Calculated properties

Task: estimate the r2SCAN+D3(BJ) result for an isolated sheet of Zr2Sn3Se10 (C2/m) (thickness of 2 layers).
Answer: cleavage energy 0.3 J/m^2

Q: What does PET-MAD-S 1.6+D3(BJ) (machine-learned potential) give for an isolated sheet of B2S2O9 (C2) (thickness of 2 layers)?
A: The cleavage energy is 0.2 J/m^2.

Q: What does rVV10 give for an isolated sheet of CoSeBr (Pmmn) (thickness of 2 layers)?
A: The cleavage energy is 0.4 J/m^2.

Task: estimate the rVV10 result for an isolated sheet of ZrTi3Te8 (R-3m) (1L).
Answer: cleavage energy 0.4 J/m^2

Q: What does r2SCAN+D3(BJ) give for an isolated sheet of beta-TcCl3 (1L)?
A: The cleavage energy is 0.2 J/m^2.

Task: estimate the MACE-MPA-0+D3(BJ) (machine-learned potential) result for an isolated sheet of BiTe2 (C2/m) (1L).
Answer: cleavage energy 0.6 J/m^2

Q: What does r2SCAN+D3(BJ) give for an isolated sheet of Sn2Se3 (R-3m) (thickness of 2 layers)?
A: The cleavage energy is 0.3 J/m^2.

Task: estimate the DFT (LDA) result for a sheet of PtTe2 (C2/m) (2 layers).
Answer: cleavage energy 0.4 J/m^2

Task: estimate the r2SCAN+D3(BJ) result for an isolated sheet of Sn3S5Se (P31m) (1L).
Answer: cleavage energy 0.3 J/m^2

Task: estimate the r2SCAN+rVV10 result for a sheet of Ge4Se3Te (P21/m) (2 layers).
Answer: cleavage energy 0.5 J/m^2

Q: What does rev-vdW-DF2 give for a sheet of h-BN (P63/mmc) (3 layers)?
A: The cleavage energy is 0.4 J/m^2.

Q: What does r2SCAN+rVV10 give for an isolated sheet of MnSeF (P3m1) (thickness of 2 layers)?
A: The cleavage energy is 0.3 J/m^2.

Task: estimate the r2SCAN+rVV10 result for an isolated sheet of NiI3 (R-3) (1L).
Answer: cleavage energy 0.2 J/m^2

Q: What does r2SCAN+D3(BJ) give for an isolated sheet of In2Te5 (C2/m) (thickness of 2 layers)?
A: The cleavage energy is 0.3 J/m^2.

Task: estimate the r2SCAN+D3(BJ) result for an isolated sheet of SiSe2 (P-4m2) (thickness of 2 layers).
Answer: cleavage energy 0.3 J/m^2

Task: estimate the r2SCAN+D3(BJ) result for an isolated sheet of VSn2S4Se2 (C2/m) (1L).
Answer: cleavage energy 0.3 J/m^2